monoclinic NaSr₄Sb₃O₁₂ in P2₁/c by r2SCAN => rms displacement at 298 K (Na, a) 0.082 Å, rms displacement at 298 K (Na, b) 0.080 Å, rms displacement at 298 K (Na, c) 0.082 Å, rms displacement at 298 K (Sr, a) 0.091 Å, rms displacement at 298 K (Sr, b) 0.087 Å, rms displacement at 298 K (Sr, c) 0.088 Å
enstatite (MgSiO₃) by r2SCAN => rms displacement at 298 K (O, a) 0.072 Å, rms displacement at 298 K (O, b) 0.073 Å, rms displacement at 298 K (O, c) 0.078 Å